* S₃Se₄Zn₇ in R3m, point defect Bi_{Se} (site 2 of 4), 1 of 12 replaced: MVS (remark: doubtful) net spin moment of the cell 1.001 μB
* Cl₃Hg₂KO₃S in Cmc2₁: r²SCAN+rVV10 elastic constant (C44) 14.2 GPa, elastic constant (C55) 3.8 GPa, elastic constant (C66) 7.8 GPa